Conduction electrons in CaMoO₄ (C2/m, No. 12) was studied in r2SCAN + SOC, where its Seebeck coefficient S at T = 300 K and doping concentration 1e+18 cm⁻³ equals -602 μV K⁻¹, its Seebeck coefficient S at T = 300 K and doping concentration 1e+19 cm⁻³ equals -404 μV K⁻¹, its Seebeck coefficient S at T = 300 K and doping concentration 1e+20 cm⁻³ equals -213 μV K⁻¹ and its Seebeck coefficient S at T = 300 K and doping concentration 1e+21 cm⁻³ equals -57 μV K⁻¹.
CaGeHfO₅ (C2/c, No. 15) (+2% biaxial strain in the (001) plane) was studied in PBEsol, where its minimum optical phonon frequency ω_min at the Γ point (imaginary modes negative) equals 29.96 1/cm, its direction-averaged optical dielectric constant equals 3.830 and its n∞ (orientational average) equals 1.957.
Within r2SCAN, Ag₂YZn₉ (R3̄m, No. 166) is found to have an occupation n_4d per Y atom of 2.9, an EF-referenced center of mass of the occupied Y 4d partial DOS of -2.67 eV, an occupation n_4d per Ag atom of 9.9, an EF-referenced center of mass of the occupied Ag 4d partial DOS of -5.01 eV, an occupation n_3d per Zn atom of 10 and an EF-referenced center of mass of the occupied Zn 3d partial DOS of -7.99 eV.
Within r2SCAN, perovskite-type BNdRh₃ is found to have a max. phonon frequency of 602 1/cm, a centroid of the phonon DOS of 216 1/cm, a Debye characteristic temperature from the first moment of the phonon spectrum of 414 K, a widest gap in the phonon density of states of 223 1/cm, a vibrational zero-point energy of 40.1 meV per atom and a cv at 298 K of 0.239 J/g·K.